First-principles data

Task: estimate the DFT (r2SCAN) result for chalcopyrite zinc tin phosphide.
Answer: ∂P_a/∂T at constant strain at 300 K 1.3 MPa/K, thermal pressure slope ∂P_th/∂T along b at 300 K 1.3 MPa/K and c-axis thermal pressure coefficient at 300 K 1.4 MPa/K

Q: What does DFT (r2SCAN) give for Rb2CsKAg4Se4 [C2/m]?
A: The E_form is -0.81 eV per atom.